Crystal	Symmetry	System	Theory	Result	experimental value
ordered In$_{0.25}$Ga$_{0.75}$	Fm$\bar{3}$m	-	DFT (r2SCAN)	free-carrier plasma frequency 10.61 eV; r.m.s. Fermi speed 14.6 ×10⁵ m/s; electrical resistivity times electron MFP 6.68 ×10⁻¹⁶ Ω m²	-
Ag$_{2}$BaSe$_{2}$	Pnma	-	r2SCAN+rVV10	formation energy per atom -1.05 eV/atom	-
AlIn$_{2}$Sb$_{3}$	I$\bar{4}$m2	antimony interstitial ($\mathrm{Sb_{i}}$), growth conditions giving the lowest defect formation energy	r2SCAN+rVV10 with HSE06 band edges	charge-state +3 formation energy (E$_{F}$ at the VB maximum) 2.42 eV; charge-state +2 formation energy (E$_{F}$ at the VB maximum) 2.42 eV; charge-state +1 formation energy (E$_{F}$ at the VB maximum) 2.47 eV; charge-state 0 formation energy (E$_{F}$ at the VB maximum) 2.66 eV; charge-state -1 formation energy (E$_{F}$ at the VB maximum) 3.41 eV; charge-state -2 formation energy (E$_{F}$ at the VB maximum) 5.11 eV	-
LaS	P6$_{3}$/mmc	-	r2SCAN+rVV10	L* value 62; CIELAB a* 13; colour coordinate b* 26; CIELAB chroma C* 29	-
orthorhombic Bi$_{2}$Se$_{3}$	Pnma	-	evGW0@r2SCAN	calculated bandgap 1.45 eV	Bi2Se3 (tetradymite, R-3m): band gap 0.27 eV (298 K)
GeLiMgNa	F$\bar{4}$3m	-	hybrid DFT (HSE06)	calculated bandgap 0.28 eV	-
SnTe	Pnma	-	DFT (r2SCAN)	formation energy per atom -0.26 eV/atom	SnTe (NaCl structure (B1), Fm-3m): formation enthalpy -61.2 kJ/mol (298 K)
Co$_{4}$FeMn$_{5}$	P4/mmm	-	r2SCAN + spin-orbit coupling	net spin magnetization 1.78 T	-
O$_{4}$RhTa	I4$_{1}$md	for T = 600 K	DFT (r2SCAN)	κ$_{L}$ 7.0 W m-1 K-1; isotopically pure lattice thermal conductivity 7.0 W m-1 K-1; lattice thermal conductivity at a grain size of 100 nm 4.8 W m-1 K-1; phonon thermal diffusivity 2.1 mm²/s; heat capacity at constant volume (C$_{v}$) 3.38 MJ/(m³ K); heat-capacity-weighted anharmonic linewidth-to-frequency ratio in percent 2.5	-
C$_{2}$CeO$_{6}$	I$\bar{4}$2d	-	hybrid DFT (HSE06)	calculated bandgap 2.54 eV	-
Ge$_{3}$PtSr	I4mm	biaxial ε$_{∥}$ = -1.5%, (001) plane	DFT (PBEsol)	calculated bandgap 0.00 eV	unstrained Ge3PtSr (BaNiSn3 type, I4mm): band gap 0 eV (a metal, no gap)
Ni6OF11	Cm	-	r2SCAN+U	net magnetization 0.00 μB per atom	-
MoPt6Zn	P4/mmm	-	DFT (r2SCAN)	mean-field estimate of the ordering temperature 212 K; magnon energy bandwidth 304 meV	-
IrLaNi	Imma	-	DFT (r2SCAN)	bandwidth of hyperbolic dispersion 0.00 eV; interband ε$_{2}$ averaged over 800–2500 nm 43	-
CoFeTiV	F$\bar{4}$3m	zirconium on the titanium site ($\mathrm{Zr_{Ti}}$), sublattice concentration 1/8	PET-OMat-S (machine-learned potential)	substitution energy E$_{sub}$ 0.69 eV	-
Li2TaO3	Immm	-	r2SCAN+rVV10	shear modulus G 110 GPa; modulus of elasticity in tension 269 GPa	-